Simulation summary

In6PAs5 (C222, orthorhombic) by PBEsol => unit cell volume (Z = 2) 665.1 Å³
Al7P2As3Bi2 (R3m, rhombohedral) by PET-OMat-S (machine-learned potential) => cell volume V (hexagonal axes) 1057 Å³, number of atoms in the cell 42
Ag2BaS2 (P-3m1, trigonal) by PBE+D3 => cell volume 119.7 Å³, number of atoms in the cell 5
Sr3O(OH)4 (R-3m) by vdW-DF-cx => unit cell volume (hexagonal axes, Z = 3) 476.6 Å³
Ag4CuInSn2 (Pm) by r²SCAN => cell volume V 155.9 Å³, number of formula units Z 1, volume per atom 19.49 Å³
Sn2InNi5 (Cmmm, orthorhombic) by PBEsol => volume of the unit cell (16 atoms) 221.2 Å³
NiLi2As2 (Cmcm, orthorhombic) by MACE-MPA-0 (machine-learned potential) => unit cell volume 341.5 Å³, number of formula units Z 4
Ca2BaAs2 (P-3m1, trigonal) by PET-OMAD-S (machine-learned potential) => volume of the unit cell 159.6 Å³, number of formula units Z 1, volume per atom 31.91 Å³
SnGeN2 (R3m, rhombohedral) by PET-OMat-S (machine-learned potential) => cell volume V (hexagonal axes) 212.6 Å³, number of formula units Z 3
zinc blende CdS (F-43m, cubic) by HSE06 => unit cell volume 203.9 Å³, number of atoms in the cell 8
Zn6Mo (Fm-3m, cubic) by SCAN+rVV10 => cell volume 433.2 Å³, number of atoms in the cell 28, volume per atom 15.47 Å³
BaKr2F6 (C2/m, monoclinic) by r²SCAN => cell volume 378.2 Å³, number of atoms in the cell 18
CuAl3 (Pm-3m, cubic) by WC => unit cell volume (Z = 1) 59.35 Å³, volume per atom 14.84 Å³
Ti4InGeN2 (P-6m2) by r²SCAN => unit cell volume (8 atoms) 108.2 Å³, volume per atom 13.52 Å³
Al2In4Sb3As3 (Pmm2, orthorhombic) by PBE+D3 => cell volume 363.5 Å³, number of formula units Z 1
NiGe (P6/mmm) by optB88-vdW => unit cell volume (Z = 3) 88.61 Å³, volume per atom 14.77 Å³